DFT results

Compound  Space group  Theory  Remark  Result
rock-salt cesium hydride  -  PET-OMAD-S (machine-learned potential)  -  unit-cell volume 244.5 Å³; number of atoms in the cell 8
monoclinic ordered ZrS0.5Se0.5Te  Pm  HSE06+D3(BJ)  -  unit-cell volume (6 atoms) 152.3 Å³
Al<sub>3</sub>InP<sub>2</sub>As<sub>2</sub>  #8  DFT-r2SCAN  -  unit-cell volume 366.4 Å³; number of formula units Z 2
Ga<sub>3</sub>InSb<sub>2</sub>As<sub>2</sub>  #160  DFT-r2SCAN  -  unit-cell volume (hexagonal axes) 654.0 Å³; number of formula units Z 3
Ca3Sc3Si2TaO14  P321  MACE-MPA-0 (machine-learned potential)  -  unit-cell volume 309.3 Å³; number of formula units Z 1
KTe  P63/mmc  PET-OMat-S (machine-learned potential)  -  unit-cell volume (8 atoms) 343.3 Å³
Y2PdZnO6  R-3  DFT-HSE06  -  unit-cell volume (hexagonal axes, Z = 3) 351.4 Å³
Ga<sub>4</sub>PN<sub>2</sub>Sb  #115  DFT-HSE06  -  unit-cell volume (8 atoms) 136.6 Å³
intermetallic WNbRuNi  #2  DFT-PBEsol  -  unit-cell volume (Z = 1) 56.49 Å³; volume per atom 14.12 Å³
intermetallic LaRhBi  #216  r2SCAN+rVV10  -  unit-cell volume 317.8 Å³; number of atoms in the cell 12
intermetallic Zr<sub>4</sub>Ir<sub>2</sub>Co  #166  CHGNet 0.3.0 (machine-learned potential)  -  unit-cell volume (hexagonal axes) 411.3 Å³; number of formula units Z 3
ZrSrO<sub>2</sub>Se  #123  MACE-MPA-0 (machine-learned potential)  -  unit-cell volume (Z = 1) 97.44 Å³
intermetallic HfPt<sub>12</sub>Sn<sub>3</sub>  #123  DFT-r2SCAN  -  unit-cell volume (16 atoms) 260.2 Å³
orthorhombic tungsten diphosphide  -  MACE-MPA-0 (machine-learned potential)  -  unit-cell volume 175.2 Å³; number of formula units Z 4; volume per atom 14.60 Å³
Ba5Sb4  Cmce  DFT-r2SCAN  -  unit-cell volume (36 atoms) 1498 Å³
HfSn3O8  C2/m  SevenNet-l3i5 (machine-learned potential)  -  unit-cell volume (Z = 2) 303.9 Å³; volume per atom 12.66 Å³
Al<sub>6</sub>N<sub>5</sub>As  #156  SevenNet-0 (machine-learned potential)  doubtful: it relaxed to a cell whose proportions differ from the given one's by over 8%  unit-cell volume 144.5 Å³; number of atoms in the cell 12
Sn<sub>4</sub>S<sub>5</sub>Se<sub>3</sub>  #8  PET-OMAD-S+D3(BJ) (machine-learned potential)  -  unit-cell volume 527.8 Å³; number of formula units Z 2
Cu2Al3  P-3m1  DFT-r2SCAN  -  unit-cell volume 72.59 Å³; number of formula units Z 1
intermetallic Ta<sub>3</sub>Ru  #223  DFT (LDA)  -  unit-cell volume 130.2 Å³; number of formula units Z 2
PtRu2CoSi4  Pm  DFT-PBEsol  -  unit-cell volume 105.4 Å³; number of atoms in the cell 8
Hf6Rh7Al16  Fm-3m  DFT-PBEsol  -  unit-cell volume 1808 Å³; number of atoms in the cell 116; volume per atom 15.59 Å³
yttrium gallium arsenide (YGaAs<sub>2</sub>)  #115  DFT-r2SCAN  -  unit-cell volume (4 atoms) 112.8 Å³
Ba2NiCu  R3m  MACE-MPA-0 (machine-learned potential)  -  unit-cell volume (hexagonal axes) 435.0 Å³; number of formula units Z 3
lithium tin vanadium fluoride (LiSnV<sub>2</sub>F<sub>9</sub>)  #15  PBE+U  -  unit-cell volume (Z = 4) 727.5 Å³
germania  #15  DFT-r2SCAN  -  unit-cell volume 630.7 Å³; number of formula units Z 16; volume per atom 13.14 Å³
calcium silver bromide (CaAgBr<sub>3</sub>)  #161  r2SCAN+rVV10  -  unit-cell volume (hexagonal axes, 30 atoms) 873.0 Å³
vanadium dioxyfluoride  #19  r2SCAN+rVV10  -  unit-cell volume (Z = 4) 188.8 Å³
intermetallic ScInAl<sub>2</sub>  #123  DFT-r2SCAN  -  unit-cell volume (4 atoms) 75.16 Å³
intermetallic ZrNiCu<sub>2</sub>  #26  DFT-r2SCAN  -  unit-cell volume (Z = 6) 331.9 Å³
intermetallic Y<sub>2</sub>CoIrGa  #44  DFT-r2SCAN  -  unit-cell volume (10 atoms) 193.8 Å³
intermetallic ZrCuGa  #194  DFT-r2SCAN  -  unit-cell volume (Z = 2) 98.82 Å³